DFT results

| Crystal | Symmetry | System | Theory | Remark | Energy of H2O's fragments side by side in r2SCAN [eV] |
|---|---|---|---|---|---|
| Fe3Co4Ge2 | P-3m1 | (01-13)-oriented surface | DFT-r2SCAN | on (01−13), next to Co and Fe | -1.60 |